Within SevenNet-l3i5 (machine-learned potential), the tetragonal TaNbSn(100) surface (I4mm, #107) (5.3 Å thick) is found to have a specific surface energy of 1.5 J/m^2.
the monoclinic Li3NiIr5Zn(31-1) surface (Cm, #8) (ISPIN = 1) was studied in DFT (PBEsol), where its specific surface energy equals 2.0 J/m^2.